Computed values

r2SCAN+rVV10 predicts that NaAt (Fm-3m) has a unit-cell volume of 285.7 Å³, a number of atoms in the cell of 8 and a volume per atom of 35.71 Å³.

GGA-PBEsol gives Hf<sub>2</sub>CN (P4/nmm) a unit-cell volume (8 atoms) of 94.25 Å³.

vdW-DF predicts that Zn<sub>2</sub>Cd<sub>2</sub>Se<sub>3</sub>Te (Pm) has a unit-cell volume of 241.3 Å³, a number of formula units Z of 1 and a volume per atom of 30.16 Å³.

PET-OMAD-S+D3(BJ) (machine-learned potential) gives 36H-SiC a unit-cell volume of 732.0 Å³ and a number of formula units Z of 36.

r2SCAN+rVV10 predicts that C<sub>6</sub>H<sub>12</sub>N<sub>5</sub>NaO<sub>5</sub> (P-1) has a unit-cell volume of 529.0 Å³ and a number of formula units Z of 2.

AM05 predicts that AlCr (Pm-3m) (remark: not the ground state) has a unit-cell volume of 27.12 Å³ and a number of atoms in the cell of 2.

HISS gives Ti<sub>3</sub>NbC<sub>2</sub>Si<sub>2</sub> (Pmm2) a unit-cell volume (8 atoms) of 108.8 Å³.

HSE gives chalcopyrite MgSiP<sub>2</sub> (I-42d) a unit-cell volume of 331.6 Å³ and a number of atoms in the cell of 16.

GGA-PBEsol gives NiHf<sub>4</sub>Si (I422) a unit-cell volume of 213.8 Å³ and a number of formula units Z of 2.

vdW-DF gives AuBi (Cmcm) a unit-cell volume of 230.8 Å³ and a number of atoms in the cell of 8.

SevenNet-l3i5+D3(BJ) (machine-learned potential) predicts that GaInPSb (Pmm2) has a unit-cell volume of 107.7 Å³ and a number of formula units Z of 1.

r²SCAN gives AlGa<sub>2</sub>Hf<sub>2</sub> (Fdd2) a unit-cell volume of 698.8 Å³ and a number of formula units Z of 8.

r2SCAN+rVV10 gives cubic ScF<sub>3</sub> a unit-cell volume (4 atoms) of 65.04 Å³.

PBE+D3(BJ) predicts that PtTiSe<sub>4</sub> (P2/m) has a unit-cell volume (Z = 1) of 124.3 Å³ and a volume per atom of 20.72 Å³.

rev-vdW-DF2 predicts that PdCa<sub>2</sub>Si (Amm2) has a unit-cell volume of 196.1 Å³ and a number of formula units Z of 2.

MACE-MPA-0 (machine-learned potential) predicts that α-MoSi<sub>2</sub> (I4/mmm) has a unit-cell volume (Z = 2) of 81.42 Å³.

rev-vdW-DF2 predicts that PbSi<sub>3</sub>C<sub>3</sub>Sn (P3m1) has a unit-cell volume of 249.3 Å³, a number of atoms in the cell of 16 and a volume per atom of 15.58 Å³.

HSE predicts that Tl<sub>3</sub>Pd<sub>2</sub> (P-3m1) has a unit-cell volume of 111.3 Å³, a number of atoms in the cell of 5 and a volume per atom of 22.26 Å³.

GGA-PBE gives Ho4Ni3Bi4 (P-43m) a unit-cell volume of 266.9 Å³ and a number of formula units Z of 1.

SevenNet-l3i5 (machine-learned potential) gives Sn<sub>4</sub>Au<sub>3</sub> (C2/m) a unit-cell volume of 347.9 Å³ and a number of atoms in the cell of 14.

r2SCAN+rVV10 gives Bi<sub>2</sub>La (Pnnm) a unit-cell volume of 383.8 Å³, a number of formula units Z of 4 and a volume per atom of 31.98 Å³.

r²SCAN gives Ti<sub>2</sub>La<sub>2</sub>O<sub>7</sub> (P2<sub>1</sub>) a unit-cell volume (Z = 4) of 560.1 Å³.

r²SCAN gives CeNi2Sn2 (P4/nmm) a unit-cell volume of 198.6 Å³ and a number of atoms in the cell of 10.

MACE-MPA-0 (machine-learned potential) gives In<sub>8</sub>P<sub>2</sub>As<sub>3</sub>Sb<sub>3</sub> (P3m1) a unit-cell volume (16 atoms) of 499.2 Å³.

r²SCAN gives MgCdZnO3 (P3m1) a unit-cell volume of 79.55 Å³ and a number of formula units Z of 1.

PET-OMat-S (machine-learned potential) predicts that A15 IrTi<sub>3</sub> has a unit-cell volume (Z = 2) of 126.0 Å³.

r²SCAN gives InBi<sub>7</sub>Sb<sub>8</sub>O<sub>32</sub> (C2) a unit-cell volume of 1279 Å³, a number of formula units Z of 2 and a volume per atom of 13.32 Å³.

GGA-PBE predicts that ZrSiCSn (P3m1) has a unit-cell volume (Z = 2) of 154.8 Å³.

PBE+U predicts that Mn3Nb2O8 (C2/c) has a unit-cell volume of 707.2 Å³ and a number of atoms in the cell of 52.

r2SCAN+U gives GaNi<sub>2</sub>LiO<sub>4</sub> (Cmmm) a unit-cell volume (16 atoms) of 144.0 Å³.

r²SCAN gives Cu<sub>10</sub>RuCo (Cm) a unit-cell volume of 281.1 Å³ and a number of formula units Z of 2.

GGA-PBEsol predicts that InAgPCl (P3m1) has a unit-cell volume (Z = 1) of 102.5 Å³ and a volume per atom of 25.62 Å³.